Calculated properties

We ran r2SCAN+rVV10 on AgCuHgSiSe4 [Pc] and found that its cell volume V (Z = 2) is 379.2 Å³.

When SrLi2GeS2Se2 [C2] is calculated with HSE06, the cell volume V (16 atoms) is 362.1 Å³ and the volume per atom is 22.63 Å³.

When monoclinic Hf2Ti4C3N [C2] is calculated with r2SCAN, the cell volume V is 259.1 Å³ and the number of formula units Z is 2.

When monoclinic HfTa2Te6 [C2/m] is calculated with optPBE-vdW, the cell volume V (Z = 2) is 529.3 Å³.